According to r²SCAN, monoclinic Nb2CoSb (P21/m, monoclinic) (remark: another spin order may be lower) has a total spin moment of 1.39 μB per formula unit. According to HSE, orthorhombic Tm5Pt2Te2 (Cmce, orthorhombic) (remark: 4f moments left out) has a total spin moment of 0.00 μB per formula unit. At the r²SCAN level, orthorhombic CuVS3 (Pnma, orthorhombic) shows a total spin moment of 0.00 μB per formula unit. According to HSEsol, tetragonal Cu2MgSiTe4 (I-42m, tetragonal) has a total spin moment of 0.00 μB per formula unit. At the GGA-PBEsol level, tetragonal MnAlSn (P4/nmm, tetragonal) (remark: other calculations of this phase find no net moment) shows a total spin moment of 1.9 μB per formula unit. According to r²SCAN, cubic MnFe3 (Fm-3m, cubic) has a total spin moment of 11.70 μB per formula unit. According to sX-LDA, monoclinic VAlO3 (P21/m, monoclinic) (remark: not the ground state) has a total spin moment of 2.0 μB per formula unit. At the GGA-PBEsol level, orthorhombic Mn3P (Cmcm, orthorhombic) (remark: not the ground state) shows a total spin moment of 1.37 μB per formula unit. At the LAK level, tetragonal La3FeAl2O9 (P4/mmm, tetragonal) (remark: doubtful; another spin order may be lower) shows a total spin moment of 4.75 μB per formula unit. At the r2SCAN+rVV10 level, orthorhombic CsKS3 (Pnma, orthorhombic) shows a total spin moment of 0.00 μB per formula unit. At the r2SCAN+rVV10 level, tetragonal Rb3NbTe4 (P-421c, tetragonal) shows a total spin moment of 0.00 μB per formula unit. At the r²SCAN level, monoclinic Ta8Sn (C2/m, monoclinic) shows a total spin moment of 0.00 μB per formula unit. According to DFT-LDA, hexagonal ScNiP (P63/mmc, hexagonal) has a total spin moment of 0.00 μB per formula unit. At the r²SCAN level, 3R-CuRhO2 shows a total spin moment of 0.00 μB per formula unit. According to r2SCAN+rVV10, MgRu2Se5 (Pca21) has a total spin moment of 0.00 μB per formula unit. According to r²SCAN, monoclinic K2PbGeI6 (Pc, monoclinic) has a total spin moment of 0.00 μB per formula unit.